First-principles data

Compound & Space group & Theory & Energy width ΔE of the hyperbolic window [eV] & Mean imaginary part of the interband dielectric function from 800 to 2500 nm \\
\hline
LaSc3Ag2 & P4/mmm & DFT (r2SCAN) & 0.00 & 36 \\
BaPdCuIn & R3m & DFT (r2SCAN) & 0.00 & 18 \\